Computed values

Within r2SCAN, BaPb3Se3S [I4/mmm] is found to have a conventional cell volume (32 atoms) of 981.2 Å³.
Within PET-OMat-S (machine-learned potential), lanthanum scandate [P3m1] is found to have a conventional cell volume (5 atoms) of 70.92 Å³.
Al3InAs4 [P-43m] was studied in LDA, where its conventional cell volume equals 188.0 Å³ and its number of formula units Z equals 1.
silver tantalate [R-3c] was studied in r2SCAN, where its conventional cell volume (hexagonal axes, 30 atoms) equals 364.6 Å³.
Within PBEsol, Pb3CdSeTe3 [Amm2] is found to have a conventional cell volume (16 atoms) of 504.1 Å³ and a volume per atom of 31.50 Å³.
Mg3TeSe2 [Immm] was studied in HSE06, where its conventional cell volume (12 atoms) equals 266.7 Å³.
Within r2SCAN+U+rVV10, Tl2AgMnCl6 [I4/m] is found to have a conventional cell volume (Z = 2) of 495.8 Å³.
zinc-blende InP [F-43m] was studied in PBE, where its conventional cell volume (8 atoms) equals 212.2 Å³ and its volume per atom equals 26.53 Å³.
Within r2SCAN, Ba5Hf4O13 [I4/mmm] is found to have a conventional cell volume of 665.8 Å³ and a number of formula units Z of 2.
Within rVV10, GaN [P-6m2] is found to have a conventional cell volume of 57.15 Å³ and a number of formula units Z of 2.
Within r2SCAN-L, LaNbP2 [R-3m] is found to have a conventional cell volume (hexagonal axes) of 248.7 Å³ and a number of formula units Z of 3.
La3FeO6 [Cmc2_1] was studied in r2SCANh, where its conventional cell volume equals 632.0 Å³ and its number of atoms in the cell equals 40.
Ni3Cu3Sn2 [Amm2] was studied in PBEsol, where its conventional cell volume equals 208.9 Å³ and its number of formula units Z equals 2.
Ti2VMoC4 [R3m] was studied in HSE06, where its conventional cell volume (hexagonal axes, Z = 3) equals 231.6 Å³ and its volume per atom equals 9.649 Å³.
α-tungsten hexachloride was studied in HSE06+D3, where its conventional cell volume (hexagonal axes) equals 595.2 Å³ and its number of formula units Z equals 3.
Within AM05, Hf3TiN [Pm-3m] is found to have a conventional cell volume (Z = 1) of 85.40 Å³.
Within HSE06, Pt8ZnCd5Al2 [Amm2] is found to have a conventional cell volume of 513.8 Å³, a number of formula units Z of 2 and a volume per atom of 16.06 Å³.
Within r2SCAN+rVV10, Cu2SiTe3 [Cc] is found to have a conventional cell volume of 614.4 Å³ and a number of atoms in the cell of 24.
Within r2SCAN, Li8Ga [I4/mmm] is found to have a conventional cell volume of 335.9 Å³, a number of formula units Z of 2 and a volume per atom of 18.66 Å³.
Within PBE, Hf2VCN2 [P-3m1] (remark: doubtful) is found to have a conventional cell volume of 66.05 Å³ and a number of atoms in the cell of 6.
Within HSE06, Co2Al2Si [P-3m1] is found to have a conventional cell volume of 62.45 Å³ and a number of formula units Z of 1.
NdScNpO6 [P-31c] was studied in r2SCAN, where its conventional cell volume equals 262.6 Å³, its number of atoms in the cell equals 18 and its volume per atom equals 14.59 Å³.
CsAcSeS [P2/m] was studied in PET-OMat-S (machine-learned potential), where its conventional cell volume (Z = 2) equals 300.2 Å³.
CaPuGe2O7 [C2] was studied in r2SCAN, where its conventional cell volume (Z = 2) equals 318.3 Å³.